Calculated properties

Within r²SCAN, Y$_7$Zn$_2$Te$_2$ (space group Imm2) is found to have a total spin mag. moment incl. SO coupling of 0.89 μB per formula unit.

La$_{12}$Si$_5$Bi (space group Immm) was studied in r²SCAN, where its total spin mag. moment incl. SO coupling equals 3.18 μB per formula unit.

Within r²SCAN, V$_{12}$Al$_3$Sb (space group Pmmm) is found to have a total spin mag. moment incl. SO coupling of 0.41 μB per formula unit.

Fe2Sb3Se (space group Pm) was studied in r²SCAN, where its total spin mag. moment incl. SO coupling equals 0.10 μB per formula unit.